compound, case, method, remark, result
amorphous Al0.5N0.5, "Cu_{i}, mean over sites", HSE, this method missed its lab check in oxides; a learned potential made the glass; only 3 of 6 sites gave a value, "vertical trap level above the valence band edge for q = 0 → -1 3.65 eV; EC − Et, vertical transition 0 → -1 -0.09 eV"
amorphous Zr0.3333O0.6667, "Os_{Zr}, mean over sites", HSE, this method missed its lab check; a learned potential made the glass, "vertical trap level above the valence band edge for q = -1 → -2 4.73 eV; EC − Et, vertical transition -1 → -2 0.48 eV; vertical trap level above the valence band edge for q = -2 → -1 2.85 eV; EC − Et, vertical transition -2 → -1 2.36 eV"
amorphous Zr0.1667Si0.1667O0.6667, "holes trapped by the film itself, mean over sites", HSE, this method missed its lab check; a learned potential made the glass; only 2 of 6 sites gave a value, "vertical trap level above the valence band edge for q = +2 → +1 5.25 eV; EC − Et, vertical transition +2 → +1 0.30 eV"
amorphous Si–N (42.9 at.% Si and 57.1 at.% N), "Pb_{Si}, mean over sites", HSE, this method missed its lab check in oxides; a learned potential made the glass; only 3 of 6 sites gave a value, "vertical trap level above the valence band edge for q = 0 → -1 3.03 eV; EC − Et, vertical transition 0 → -1 1.32 eV; vertical trap level above the valence band edge for q = -1 → 0 0.78 eV; EC − Et, vertical transition -1 → 0 3.57 eV; vertical trap level above the valence band edge for q = -2 → -1 1.16 eV; EC − Et, vertical transition -2 → -1 3.19 eV"
amorphous In0.4O0.6, "Ni_{i}, mean over sites", HSE, this method missed its lab check; a learned potential made the glass; only 2 of 6 sites gave a value, "vertical trap level above the valence band edge for q = +1 → +2 1.32 eV; EC − Et, vertical transition +1 → +2 0.83 eV"
amorphous Hf2Si2O5N2, "interstitial C, mean over sites", HSE, this method missed its lab check in oxides; a learned potential made the glass, "vertical trap level above the valence band edge for q = -1 → -2 3.91 eV; EC − Et, vertical transition -1 → -2 0.47 eV; vertical trap level above the valence band edge for q = -2 → -1 1.41 eV; EC − Et, vertical transition -2 → -1 2.97 eV"
amorphous Ti0.3333O0.6667, "Ca_{Ti}, mean over sites", HSE, this method missed its lab check; a learned potential made the glass, "vertical trap level above the valence band edge for q = -1 → -2 2.92 eV; EC − Et, vertical transition -1 → -2 1.33 eV"
amorphous Al0.25Hf0.125O0.625, "Zr_{Al}, mean over sites", HSE, this method missed its lab check; a learned potential made the glass; only 3 of 6 sites gave a value, "vertical trap level above the valence band edge for q = +1 → 0 5.95 eV; EC − Et, vertical transition +1 → 0 -0.16 eV"
amorphous La0.1818Si0.1818O0.6364, "As_{Si}, mean over sites", HSE, this method missed its lab check; a learned potential made the glass, "vertical trap level above the valence band edge for q = 0 → +1 0.95 eV; EC − Et, vertical transition 0 → +1 4.88 eV; vertical trap level above the valence band edge for q = 0 → -1 4.48 eV; EC − Et, vertical transition 0 → -1 1.36 eV; vertical trap level above the valence band edge for q = -1 → 0 0.46 eV; EC − Et, vertical transition -1 → 0 5.36 eV"
amorphous Sr0.2Ti0.2O0.6, "Ta_{Ti}, mean over sites", HSE, this method missed its lab check; a learned potential made the glass; only 2 of 6 sites gave a value, "vertical trap level above the valence band edge for q = -1 → 0 3.24 eV; EC − Et, vertical transition -1 → 0 1.75 eV"
amorphous Ta0.2857O0.7143, "B_{Ta}, mean over sites", HSE, this method missed its lab check; a learned potential made the glass; only 3 of 6 sites gave a value, "vertical trap level above the valence band edge for q = -1 → -2 3.00 eV; EC − Et, vertical transition -1 → -2 1.83 eV"
amorphous La0.4O0.6, "Al_{La}, mean over sites", HSE, this method missed its lab check; a learned potential made the glass; only 3 of 6 sites gave a value, "vertical trap level above the valence band edge for q = +1 → 0 2.29 eV; EC − Et, vertical transition +1 → 0 2.48 eV"